| Crystal | Space group | System | Functional | Minimum optical phonon frequency ω_min at the Γ point (imaginary modes negative) [cm-1] |
|---|---|---|---|---|
| ZrNi6Al | P4/mmm | -1.5% biaxial strain in the (110) plane | r2SCAN | 143.2 |